* orthorhombic GaZnON (space group #29), Ni incorporated on the Zn sublattice: r2SCAN with HSE06 band edges (remark: further charges may be stable) emission FWHM at 300 K for electron capture in charge state +1 0.48 eV